Simulation summary

Task: estimate the GGA-PBE result for tetragonal MgMnGe [P4/nmm, tetragonal].
Answer: cell volume (Z = 2) 97.92 Å³ and volume per atom 16.32 Å³

Q: What does GGA-PBE give for Tm3Co3Hg8Ga [P4/mmm]?
A: The cell volume is 309.3 Å³, the number of formula units Z is 1 and the volume per atom is 20.62 Å³.

Q: What does r²SCAN give for monoclinic Li₂SrLaMgScN₄ [P2₁, monoclinic]?
A: The cell volume (20 atoms) is 288.2 Å³.

Task: estimate the GGA-PBEsol result for tetragonal CaAu₅Zn [I4̄m2, tetragonal].
Answer: cell volume 258.0 Å³ and number of atoms in the cell 14

Task: estimate the PET-OMat-S (machine-learned potential) result for monoclinic HfNb₃Si₄ [Pm, monoclinic].
Answer: cell volume 127.4 Å³ and number of formula units Z 1

Q: What does r²SCAN give for monoclinic Ca₂ScSbO₆ [P2₁/c, monoclinic]?
A: The cell volume (20 atoms) is 243.4 Å³.

Task: estimate the SevenNet-l3i5 (machine-learned potential) result for tetragonal Cd₂STe [P4/mmm, tetragonal].
Answer: cell volume (4 atoms) 99.96 Å³

Task: estimate the GGA-PBE result for BiSb [R3m].
Answer: cell volume (hexagonal axes) 206.5 Å³ and number of atoms in the cell 6

Q: What does LDA give for orthorhombic Al₄SnSiO₁₀ [Amm2, orthorhombic]?
A: The cell volume is 318.8 Å³, the number of atoms in the cell is 32 and the volume per atom is 9.963 Å³.

Task: estimate the PET-OMAD-S (machine-learned potential) result for tetragonal magnesium selenide [P4₂/mnm, tetragonal].
Answer: cell volume (8 atoms) 218.2 Å³ and volume per atom 27.28 Å³

Task: estimate the r²SCAN result for tetragonal MnAu₅Zn₄ [P4/mmm, tetragonal].
Answer: cell volume 157.9 Å³, number of atoms in the cell 10 and volume per atom 15.79 Å³

Q: What does GGA-PBE give for orthorhombic TiNbGe₂ [Amm2, orthorhombic]?
A: The cell volume (Z = 2) is 135.6 Å³.